First-principles data

r2SCAN+rVV10 predicts that amorphous Si60Y40 oxide (remark: a learned potential made the glass) has a ρ of 3.589 g/cm3, a Young modulus of 80.892 GPa, an average cation coordination number of 4.967, an average nearest-neighbor bond length of 1.985 Å and an E_form of -3.326 eV atom⁻¹.